DFT results

Formula	Symmetry	Method	Remark	Result
Y6CN2	C2/m	DFT (r2SCAN)	-	magnetic moment per formula unit 0.00 μB
RuRaO3	Pm-3m	DFT (r2SCAN)	-	magnetic moment 2.30 μB/formula unit
RuNiCaO6	C2	r²SCAN+U	-	total magnetic moment 2.00 μB per formula unit
TiCa7N6	Ibam	DFT (r2SCAN)	-	total magnetic moment 0.00 μB per formula unit
half-Heusler NiErSb	F-43m	DFT-PBEsol	other calculations of this phase find no net moment	magnetic moment per formula unit 2.83 μB
PtCr3N	P-1	DFT (r2SCAN)	-	net moment 0.00 μB/formula unit
VZn8	I4/mmm	hybrid DFT (HSE06)	other calculations of this phase find no net moment	net magnetic moment 2.19 μB per formula unit
HfCo2Si	Fm-3m	DFT (r2SCAN)	-	net magnetic moment 2.0 μB/formula unit
ZrMnRh2	Fm-3m	DFT (r2SCAN)	-	magnetic moment 4.89 μB/formula unit
Ti2SiN4	P2_1/m	DFT (r2SCAN)	-	net magnetic moment 0.00 μB/formula unit
Ti2AcNaO6	R3	rev-vdW-DF2	-	magnetic moment 0.00 μB/formula unit
CoICl	Cc	r²SCAN+U	-	total spin moment per formula unit 0.00 μB
InCu4Cr	F-43m	DFT (r2SCAN)	another spin order may be lower	magnetic moment per formula unit 3.82 μB
GaP3N6	P2_12_12_1	r²SCAN+rVV10	-	net moment 0.00 μB/formula unit
V2O	P4_2/mnm	DFT (r2SCAN)	-	total magnetic moment 0.00 μB/formula unit
MgBa3Si2O8	P-3m1	PBE0	-	total magnetic moment 0.00 μB/formula unit